Simulation summary

We ran r²SCAN on SrRhSi2 (space group Cmcm) and found that its unscreened plasma energy of free electrons is 4.48 eV, its least unscreened plasma energy over polarisations is 3.26 eV, its lowest plasmon is 14.91 eV, its plasmonic quality −ε1/ε2 at 633 nm is 0.36, its sunlight absorbed by an opaque piece is 47 % and its daylight through a 10 nm film is 48 %.